{"formula": "rhombohedral Ce5Ru3Al2", "sg": "R3", "xc": "r2SCAN meta-GGA", "mean Bader effective charge QB of Ce [e]": 1.02, "mean Bader effective charge QB of Ru [e]": -2.20, "mean Bader effective charge QB of Al [e]": 0.75}
{"formula": "orthorhombic MgHg2S3", "sg": "Immm", "xc": "DFT (PBEsol)", "incompressibility [GPa]": 79}
{"formula": "trigonal Hf3GaCN", "sg": "P-3m1", "xc": "r2SCAN meta-GGA", "mean Bader effective charge QB of Hf [e]": 1.77, "mean Bader effective charge QB of Ga [e]": -1.12, "mean Bader effective charge QB of C [e]": -2.17, "mean Bader effective charge QB of N [e]": -2.01}
{"formula": "hexagonal Ni3Ga2Si", "sg": "P6/mmm", "xc": "r2SCAN meta-GGA", "ΔHf [eV/atom]": -0.34}